1. NiTiMoO6 [P42nm]: r2SCAN+U electron mass (in the ab plane) 3.2 m_e, electron mass (along c) 1.4 m_e
2. (11-1)-oriented monoclinic CsSbO2 surface [C2/c], O termination above Sb: DFT-r2SCAN outer atoms move out from slab middle (O) -0.51 Å
3. monoclinic FeGe (iron monogermanide) [C2/m], (010)-oriented surface: DFT-r2SCAN surface energy 1.29 J/m2
4. monoclinic Cu2MgSe2 [P2_1]: DFT-r2SCAN calculated band gap 0.42 eV
5. hexagonal Zr2CuGa3 [P6_3/mmc]: DFT-r2SCAN electrons per atom (filled shells, Ga 4p) 2.4, band centre from the Fermi level (filled shells, Ga 4p) -3.64 eV
6. KCe2Te4Se2 [C2/m]: r2SCAN+rVV10 volume 32.8 Å³/atom
7. brannerite-type manganese(II) metavanadate [C2/m], T = 600 K: r2SCAN+U lattice thermal conductivity 2.6 W/(m K), isotopically pure lattice thermal conductivity 2.6 W/(m K), lattice thermal conductivity in 100 nm grains 2.5 W/(m K), lattice thermal diffusivity 0.78 mm²/s, isochoric heat capacity 3.34 MJ/(m³ K), heat capacity weighted anharmonic linewidth percent of frequency 7.2
8. orthorhombic ScSi(001) on rhombohedral CaCO3(10-14): r2SCAN+rVV10 shortest distance across 2.11 Å, interface dipole 0.632 eV
9. cubic Ba3MgO4 [Pm-3m]: DFT-r2SCAN calculated band gap 1.09 eV
10. double perovskite Ba2YSbO6: DFT-r2SCAN electron density of states mass 0.43 m_e, effective density of conduction states at 300 K 7.2e+18 per cm³, distance to the next conduction band 0.48 eV, hole mass 2.2 m_e, hole density of states mass 7.2 m_e, effective density of valence states at 300 K 4.8e+20 per cm³
11. (10-1)-oriented monoclinic CsTi2Cl7 surface [P2_1/m], Cl termination above 2 Cl: r2SCAN+U+rVV10 moment within spheres of topmost atoms (Ti) 0.79 μB
12. HfZrTi [P63/mmc]: DFT-r2SCAN volume 20.9 Å³/atom
13. monoclinic SrFe2O4 [P2_1/c]: DFT-HSE06 calculated least direct gap 4.53 eV
14. LiTl [Pm-3m]: DFT-r2SCAN shear modulus 17.6 GPa, Young's modulus 44.7 GPa, Poisson ratio 0.27, density 8.57 g/cm³, hydrostatic bulk modulus 32.2 GPa, universal anisotropy index 1.4
15. rhombohedral YB [R-3m]: DFT-r2SCAN superconducting gap 0.65 meV, gap spread 88 %, London penetration depth 61 nm, coherence length 68 nm, Sommerfeld coefficient with phonon enhancement 7.4 mJ/(K² mol of formula units), states of both spins at Fermi level 0.95 per eV per atom
16. In(101)/anti-anatase-type Mo2N(100) stack: r2SCAN+rVV10 work of separation 2.14 J/m², work of adhesion (at most twice the metal's surface energy) 1.03 J/m², contact angle 0 degrees, spacing 2.37 Å
17. monoclinic Nb2P4O15 [P2_1], Nb_i: DFT-HSE06 transition level above valence band (+5/+4) 1.29 eV, transition level below conduction band (+5/+4) 4.05 eV, transition level above valence band (+4/+3) 2.11 eV, transition level below conduction band (+4/+3) 3.23 eV, transition level above valence band (+3/+2) 3.05 eV, transition level below conduction band (+3/+2) 2.30 eV
18. orthorhombic TaCrB [Pnma]: DFT-r2SCAN permittivity at 633 nm (ε1) 6.7, permittivity at 633 nm (ε2) 23
19. (112)-oriented tetragonal Cu4TiTe4 surface [I-42m], Cu termination above 2 Cu, Cu and 4 Te, from the bulk band edges: DFT-r2SCAN surface electron affinity 4.07 eV
20. orthorhombic SnGeO4 [Cmmm], Ge_Sn: DD-RSH-CAM transition level above valence band (+1/0) 1.70 eV, transition level below conduction band (+1/0) 2.57 eV
21. triclinic Au3ScO6 [P-1]: DFT-r2SCAN mean on site force constant (Au) 471 N/m, mean on site force constant (Sc) 199 N/m, mean on site force constant (O) 254 N/m
22. YZrSn [I4/mmm]: DFT-r2SCAN formation energy -0.68 eV/atom
23. SrRh2B2 [Fddd], (001) surface, ending in Rh over SrB2: DFT-r2SCAN outer atoms move out from slab middle (Rh) -0.27 Å
24. hexagonal InGaS2 [P6_3mc]: DFT-HSE06 calculated least direct gap 1.95 eV
25. monoclinic C2H6CdCl2N10 [P2_1/c]: r2SCAN+rVV10 elastic constant (C46) 9.5 GPa
26. tetragonal KAlTe2 [I4/mcm]: r2SCAN+rVV10 field gradient Vzz (K) 1.98 ×10²¹ V/m², field gradient's asymmetry (K) 0.00, quadrupole coupling size (K) 2.89 MHz, highest NQR line (K) 1.44 MHz, field gradient Vzz (Al) -0.51 ×10²¹ V/m², field gradient's asymmetry (Al) 0.00
27. KNCO [R3m]: BLYP volume 21.1 Å³/atom
28. monoclinic Bi2Se3 (dibismuth triselenide) [P2_1/m], T = 300 K: r2SCAN+rVV10 frequency below which heat is carried in 100 nm grains (50%) 29 cm-1, frequency below which heat is carried in 100 nm grains (90%) 108 cm-1
29. LuZrTi2P2 [I4mm], -0.75% biaxial strain in the (001) plane: DFT-r2SCAN strain normal to the (001) plane 0.422 %
30. Mg5MnSe6 [C2/m], at 300 K: DFT-r2SCAN median free path (heat carriers) 48 nm, median speed (heat carriers) 3.0 km/s, median lifetime (heat carriers) 16 ps
31. rhombohedral Ba2CePoO6 [R-3]: DFT-r2SCAN electrons per atom (filled shells, Ba 5p) 5.9, band centre from the valence band top (filled shells, Ba 5p) -11.96 eV, electrons per atom (filled shells, Ce 5d) 1.5, band centre from the valence band top (filled shells, Ce 5d) -3.39 eV, electrons per atom (filled shells, Ce 4f) 0.9, band centre from the valence band top (filled shells, Ce 4f) -1.89 eV
32. orthorhombic Y3ReO7 [C222_1]: DFT-r2SCAN electron density of states mass 5.9 m_e, effective density of conduction states at 300 K 3.6e+20 per cm³, distance to the next conduction band of its spin 0.63 eV, hole mass 3.6 m_e, hole density of states mass 4.0 m_e, effective density of valence states at 300 K 2e+20 per cm³